r2SCAN gives Ti_i in O-La glass (40 at.% La, balance O) (mean over sites, Fermi level at the valence band's top, against ω-Ti) (remark: the same calculation in HSE06 failed its lab check; a learned potential made the glass) a formation energy of the +4 charge state of -11.37 eV, a formation energy of the +3 charge state of -8.70 eV, a formation energy of the +2 charge state of -5.70 eV, a formation energy of the +1 charge state of -2.47 eV and a formation energy of the 0 charge state of 0.82 eV.
r2SCAN predicts that Au_i in O-Ti glass (33.3 at.% Ti, balance O) (mean over sites, Fermi level at the valence band's top, against fcc Au) (remark: the same calculation in HSE06 failed its lab check; a learned potential made the glass) has a formation energy of the +3 charge state of -2.48 eV, a formation energy of the +2 charge state of -1.10 eV, a formation energy of the +1 charge state of -0.06 eV, a formation energy of the 0 charge state of 2.77 eV and a formation energy of the -1 charge state of 5.55 eV.